DFT results

crystal; space group; system; theory; remark; result
In6AlN3As4; R3m; -; PBEsol; -; average volume per atom 17.4 Å³/atom
LiAlSi; F-43m; electrons; r²SCAN with spin–orbit coupling; The undoped crystal's own electrons and holes change the coefficient by 10 μV/K or more up to 10¹⁹ per cm³ at 600 K and up to 10²⁰ at 900 K, and the second set's often at heavier doping and lower temperature too. Those values, of which some even have their sign reversed, hang on the gap, and on giving electrons and holes the same relaxation time. r2SCAN usually makes a gap too narrow. HSE06 gives these bands a gap of 0.47 eV; "S (300 K, doping 1e+18 cm⁻³) -432 uV/K; S (300 K, doping 1e+19 cm⁻³) -243 uV/K; S (300 K, doping 1e+20 cm⁻³) -86 uV/K; S (300 K, doping 1e+21 cm⁻³) -26 uV/K"
Mg5Rh4Ga2; P-1; -; r2SCAN; -; "avg. Bader charge (Mg) 1.50 e; avg. Bader charge (Rh) -2.01 e; avg. Bader charge (Ga) 0.27 e"
YPt4Zn2Al; R-3m; -; r2SCAN; metallic, and in good metals electrons carry most of the heat; "Pugh's ductility index (B/G) 3.74; compressional wave velocity 3.78 km s⁻¹; transverse speed of sound 1.68 km s⁻¹; average sound speed v_avg 1.90 km s⁻¹; characteristic Debye temperature Θ 222 K; minimum lattice contribution to the thermal conductivity 0.61 W/m-K"